DFT results

We ran SevenNet-l3i5 (machine-learned potential) on zinc-blende SiGe [F-43m] and found that its unit cell volume is 174.9 Å³, its number of formula units Z is 4 and its volume per atom is 21.87 Å³. We ran WC on half-Heusler CoSbTi [F-43m] and found that its unit cell volume is 197.6 Å³ and its number of atoms in the cell is 12. When CGeSi2 [P-4m2] is calculated with GFN1-xTB (tight binding), the unit cell volume is 65.23 Å³ and the number of atoms in the cell is 4. We ran DFT-PBEsol on Cu4HfYZr6 [I4mm] and found that its unit cell volume (24 atoms) is 458.0 Å³. When AlAs3Ga3Sb [Amm2] is calculated with mBEEF, the unit cell volume is 391.8 Å³ and the number of formula units Z is 2. When Hf4Pt4InGaSb2 [I-4] is calculated with PET-OMat-S (machine-learned potential), the unit cell volume is 507.7 Å³ and the number of atoms in the cell is 24. We ran SevenNet-l3i5+D3(BJ) (machine-learned potential) on O8Si3Sn [Pmm2] and found that its unit cell volume is 215.8 Å³ and its number of atoms in the cell is 24. We ran CHGNet 0.3.0 (machine-learned potential) on hexagonal-diamond Ge [P63/mmc] and found that its unit cell volume (4 atoms) is 95.43 Å³. When Au2FeNi [P4/mmm] is calculated with DFT-PBEsol (remark: not the ground state), the unit cell volume (4 atoms) is 56.60 Å³. We ran DFT-PBEsol on Mo3AlC2 [P63/mmc] and found that its unit cell volume is 146.7 Å³ and its number of formula units Z is 2. When AlGa4NSb4 [Cm] is calculated with DFT-PBE, the unit cell volume is 509.7 Å³ and the number of atoms in the cell is 20. We ran DFT (r2SCAN) on layered alpha-AlLiO2 and found that its unit cell volume (hexagonal axes, 12 atoms) is 95.76 Å³. We ran DFT-PBEsol on NbV5W4 [P4/mmm] and found that its unit cell volume is 143.7 Å³ and its number of atoms in the cell is 10. When Ag2CuPS4 [I-4] is calculated with DFT (r2SCAN), the unit cell volume (16 atoms) is 317.8 Å³. When Ag5Ir2 [C2/m] is calculated with DFT-PBEsol, the unit cell volume (Z = 2) is 223.6 Å³ and the volume per atom is 15.97 Å³. When La2O5Sr2 [C2/c] is calculated with DFT (r2SCAN), the unit cell volume (Z = 4) is 629.6 Å³. When Li2In2SiSe6 [Cc] is calculated with DFT-PBE, the unit cell volume is 1167 Å³ and the number of formula units Z is 4. We ran DFT-PBEsol on InOScYb2 [P4/mmm] and found that its unit cell volume (Z = 1) is 97.99 Å³ and its volume per atom is 19.60 Å³. We ran DFT-PBEsol on NiSc2Zn3 [R-3m] and found that its unit cell volume (hexagonal axes, Z = 3) is 276.2 Å³ and its volume per atom is 15.34 Å³. When CsNaS2 [Imm2] is calculated with DFT (LDA), the unit cell volume is 265.0 Å³, the number of atoms in the cell is 8 and the volume per atom is 33.12 Å³. We ran r²SCANh on MgO4Sm2 [Pbam] and found that its unit cell volume (Z = 2) is 183.5 Å³. When SnTa2 [I4/mmm] is calculated with mBEEF, the unit cell volume is 110.5 Å³, the number of formula units Z is 2 and the volume per atom is 18.41 Å³. We ran r²SCAN+rVV10 on Cs2F6InSc [Fm-3m] and found that its unit cell volume is 790.0 Å³ and its number of formula units Z is 4. When Au2GdSi2 [P4/nmm] is calculated with DFT-PBEsol, the unit cell volume is 184.3 Å³ and the number of formula units Z is 2.